Sc₄Ir₃Al (P4/mmm) by r²SCAN -> ε_1 at 633 nm -5.1, Im(ε) at 633 nm 13
Zr₂TiNbN (P4/mmm) by r²SCAN -> ε_1 at 633 nm -0.90, Im(ε) at 633 nm 21
MgPt2AuO6 (Cmmm) by r²SCAN -> ε_1 at 633 nm 8.0, Im(ε) at 633 nm 0.64
VMoRh₃ (C2/c) by r²SCAN -> ε_1 at 633 nm -5.5, Im(ε) at 633 nm 51